Simulation summary

formula; space group; system; functional; binding energy of the complex for (Al(Hf)-Ti(Hf))^0 from Al(Hf)^0 + Ti(Hf)^0 (energy cost of separating the pair) [eV]; binding energy of the complex for (Al(Hf)-Ti(Hf))^-1 from Al(Hf)^-1 + Ti(Hf)^0 (energy cost of separating the pair) [eV]; binding energy of the complex for (Al(Hf)-Ti(Hf))^-2 from Al(Hf)^-1 + Ti(Hf)^-1 (energy cost of separating the pair) [eV]; binding energy of the complex for (Al(Hf)-Ti(Hf))^-3 from Al(Hf)^-1 + Ti(Hf)^-2 (energy cost of separating the pair) [eV]
HfO2; Pca21; Al on Hf's site next to Ti on Hf's site; DFT-r2SCAN; 0.18; 0.19; -0.08; -0.19